Formula, Space group, Case, Functional, Dopant's formation energy in mid-gap [eV]
hexagonal ZnTe, "P6_422, no. 181", Zn-site Li (Li_Zn), "the study of a defect (r2SCAN+rVV10, against HSE06's band edges)", -0.11